Calculated properties

## triclinic C₂₁H₁₆O₂S (space group P1, #1)
HSE06 results
calculated band gap: 4.01 eV

## CoPdSb2 (space group P-3m1), (10-10) surface, 6.8 Å film
r2SCAN+rVV10 results
calculated band gap: 0.00 eV

## tetragonal HgLuYO₂ (space group I4mm, #107)
HSE06 results
calculated band gap: 0.00 eV

## C4H5N3S (space group P-1)
rVV10 results
calculated band gap: 3.51 eV

## cubic GaCoPdTi (space group F-43m, #216)
HSE12s results
calculated band gap: 0.00 eV

## hexagonal Co₆BGa₂ (space group P-62m, #189), no spin
LDA results
calculated band gap: 0.00 eV

## monoclinic NbSbSe₄ (space group C2/m, #12)
HSE06 results
calculated band gap: 0.00 eV

## GdHoCu2O2S2 (space group P4mm)
r2SCAN results
remark: 4f levels left out
calculated band gap: 1.93 eV

## orthorhombic Ni₂Pt (space group Cmcm, #63)
HSE06 results
calculated band gap: 0.00 eV

## monoclinic ScRbGeS₃ (space group P2₁/m, #11)
HSE06 results
calculated band gap: 1.78 eV

## CrSn2O6 (space group P21/c)
r2SCAN+U+rVV10 results
calculated band gap: 0.00 eV

## monoclinic MnCl₃ (space group C2/c, #15)
HSE06 results
calculated band gap: 2.22 eV

## MgPd3Pt2 (space group P21/m)
r2SCAN results
calculated band gap: 0.00 eV

## monoclinic Sr₂P₂Se₆ (space group P2₁/c, #14)
HSE06 results
calculated band gap: 3.20 eV

## rhombohedral SnPb₂Mg₂S₅ (space group R3m, #160), -2.4% uniaxial strain along [0001]
MS0 results
calculated band gap: 0.73 eV

## monoclinic WSnS₄ (space group Cm, #8)
LDA results
calculated band gap: 0.00 eV

## β-SnSe (space group Cmcm)
HSE06 results
calculated band gap: 0.53 eV
experimental value: SnSe (Pnma): band gap = 0.9 eV (approximate)

## tetragonal AlIr₃V₂ (space group P4/mmm, #123)
r2SCAN results
calculated band gap: 0.00 eV

## rhombohedral MoTaMg₂O₆ (space group R3, #146)
HSE06 results
calculated band gap: 3.11 eV

## SrAg2SiS3Se (space group P1)
GW (G0W0 from r2SCAN) results
calculated band gap: 1.68 eV

## monoclinic GaBiBaO₄ (space group P2₁/m, #11)
HSE06 results
calculated band gap: 4.12 eV

## orthorhombic SnO₂ (space group Fddd, #70)
LAK results
calculated band gap: 2.49 eV
experimental value: SnO2 (tetragonal, P42/mnm): band gap = 3.6 eV

## monoclinic ReSrN₃ (space group C2/c, #15)
HSE06 results
calculated band gap: 3.01 eV

## tetragonal CoLaSb₂ (space group I4/mmm, #139)
HSE06 results
calculated band gap: 0.00 eV